DFT results

DFT (r2SCAN) gives Na2LiBO3 (P21/m) a density of 1.95 g/cm3, an energy above the convex hull of competing phases of 47 meV per atom and an E<sub>coh</sub> of 4.83 eV/atom.
r2SCAN+U gives Ba<sub>2</sub>VO(PO<sub>4</sub>)<sub>2</sub>·H<sub>2</sub>O (Cm) a density of 4.17 g/cm3 and an energy above the convex hull of competing phases of 7 meV per atom.
r2SCAN+rVV10 predicts that TaO2(ClO2) (Pc) has a density of 5.41 g/cm3, an energy above the convex hull of competing phases of 241 meV per atom and an E<sub>coh</sub> of 5.14 eV/atom.
DFT (r2SCAN) predicts that LiZnSi (P-6m2) has a density of 3.66 g/cm3, an energy above the convex hull of competing phases of 100 meV per atom, an E<sub>coh</sub> of 2.69 eV/atom and a DOS(E<sub>F</sub>) of 0.20 per eV per atom.